amorphous germanium-silicon-tellurium-selenium (24 at.% Ge, 26 at.% Si, 26 at.% Te and 24 at.% Se)
functional: r2SCAN+rVV10
remark: a learned potential made the glass
vibrational entropy at 300 K: 4.49 k_B per atom
zero-point energy: 33.5 meV/atom

TiWN (space group #74)
functional: PBEsol+DMFT
electronic heat capacity coefficient γ: 3.786 mJ/(mol K²)

Hf4Ir2Co (space group R-3m)
functional: PBEsol+DMFT
electronic heat capacity coefficient γ: 20.482 mJ/(mol K²)

Ta3TiV2N6 (space group #174)
functional: PBEsol+DMFT
electronic heat capacity coefficient γ: 7.34 mJ/(mol K²)

ZrRu2Ge (space group #123)
functional: r2SCAN
remark: doubtful: the result may have an error that comes from the set-up or the analysis
heat capacity at constant pressure at 300 K: 94.92 J/(mol K)
entropy at 298.15 K: 123.68 J/(mol K)

Pd6CuZn2 (space group #136)
functional: r2SCAN
energy above hull: 0.0 meV/atom
cohesive energy: 3.85 eV/atom
states at Fermi level: 0.21 per eV per atom
unenhanced Sommerfeld coefficient: 4.50 mJ/(mol K²)
density: 10.86 g/cm³

Pd3NiSe8 (space group #12), ultrathin sheet, 2-layer slab
functional: PBEsol+DMFT
remark: doubtful: the k-mesh, or the interpolation on it, may be too coarse
electronic heat capacity coefficient γ: 15.41 mJ/(mol K²)

Zr2CrAg (space group #123), under biaxial strain of -1% in the (001) plane
functional: PBEsol+DMFT
electronic heat capacity coefficient γ: 12.752 mJ/(mol K²)

Mg31ZnO32 (space group #221)
functional: r2SCAN
isochoric heat capacity (50 K): 32 J/(mol K)
isochoric heat capacity (100 K): 262 J/(mol K)
isochoric heat capacity (200 K): 858 J/(mol K)
isochoric heat capacity (298 K): 1178 J/(mol K)
isochoric heat capacity (600 K): 1472 J/(mol K)
isochoric heat capacity (1000 K): 1549 J/(mol K)

Hg(HF)2(AsF6)2 (space group P-1)
functional: r2SCAN+rVV10
vibrational entropy (50 K): 65 J/(mol K)
vibrational entropy (100 K): 156 J/(mol K)
vibrational entropy (200 K): 312 J/(mol K)
vibrational entropy (298 K): 439 J/(mol K)
vibrational entropy (600 K): 714 J/(mol K)
vibrational entropy (1000 K): 937 J/(mol K)

MgNbZn6 (space group #123)
functional: r2SCAN
energy above hull: 90 meV/atom
cohesive energy: 2.20 eV/atom
states at Fermi level: 0.48 per eV per atom
unenhanced Sommerfeld coefficient: 9.04 mJ/(mol K²)
density: 6.94 g/cm³

CsAg2CeF8 (space group I422)
functional: r2SCAN
energy above hull: 46 meV/atom
cohesive energy: 4.15 eV/atom
states at Fermi level: 0.75 per eV per atom
unenhanced Sommerfeld coefficient: 21.2 mJ/(mol K²)
density: 5.08 g/cm³

V5W2Al (space group I4/mmm)
functional: r2SCAN
energy above hull: 42 meV/atom
cohesive energy: 5.50 eV/atom
states at Fermi level: 0.68 per eV per atom
unenhanced Sommerfeld coefficient: 12.88 mJ/(mol K²)
density: 9.58 g/cm³
formation energy with spin-orbit coupling: -0.134 eV/atom

Co2PdGeSi2 (space group P4/mmm), at 6 GPa
functional: PBEsol+DMFT
electronic heat capacity coefficient γ: 28.182 mJ/(mol K²)

CaPd5 (space group #191)
functional: PET-OMAD-S (machine-learned potential)
lowest optical phonon at the zone centre (negative if imaginary): 59.89 cm⁻¹
mean linear thermal expansion coefficient at 300 K: 10.15 10⁻⁶/K
mean Grüneisen parameter at 300 K: 1.803
heat capacity at constant pressure at 300 K: 145.14 J/(mol K)
entropy at 298.15 K: 221.52 J/(mol K)

Zr2MnRh (space group #123)
functional: PBEsol+DMFT
electronic heat capacity coefficient γ: 3.068 mJ/(mol K²)

LaYS2 (space group #160)
functional: r2SCAN
energy above hull: 58 meV/atom
cohesive energy: 5.79 eV/atom
states at Fermi level: 0.23 per eV per atom
unenhanced Sommerfeld coefficient: 2.12 mJ/(mol K²)
density: 5.12 g/cm³

ScTiP2 (space group #166), lattice parameters set to ScHfP2 values
functional: PBEsol+DMFT
electronic heat capacity coefficient γ: 6.800 mJ/(mol K²)

GdPd2In (space group #225)
functional: r2SCAN, harmonic
ratio of the lowest phonon gap's upper edge to its lower (1 if there is no gap) by r2SCAN: 1
zero-point energy by r2SCAN: 17.0 meV per atom
vibrational entropy at 298 K by r2SCAN: 190.8 J/(mol K)

YRuPO (space group P4/nmm), +1% biaxial strain in the (001) plane, other dimensions held
functional: PBEsol+DMFT
electronic heat capacity coefficient γ: 4.028 mJ/(mol K²)

As2SeS2 (space group #31)
functional: r2SCAN+rVV10, harmonic, at constant volume
harmonic heat capacity at 298 K by r2SCAN: 114.0 J/(mol K)

Sc2PdCu2 (space group P4/mbm)
functional: r2SCAN
energy above hull: 97 meV/atom
cohesive energy: 4.40 eV/atom
states at Fermi level: 0.76 per eV per atom
unenhanced Sommerfeld coefficient: 8.90 mJ/(mol K²)
density: 6.50 g/cm³

cesium tetrafluoridobromate(III) (CsBrF4) (space group #71)
functional: r2SCAN
isochoric heat capacity (50 K): 58.2 J/(mol K)
isochoric heat capacity (100 K): 90.0 J/(mol K)
isochoric heat capacity (200 K): 120.6 J/(mol K)
isochoric heat capacity (298 K): 133.8 J/(mol K)
isochoric heat capacity (600 K): 145.2 J/(mol K)
isochoric heat capacity (1000 K): 148.2 J/(mol K)

Ca2LaY (space group P4mm)
functional: r2SCAN
energy above hull: 47 meV/atom
cohesive energy: 3.01 eV/atom
states at Fermi level: 0.64 per eV per atom
unenhanced Sommerfeld coefficient: 6.08 mJ/(mol K²)
density: 3.25 g/cm³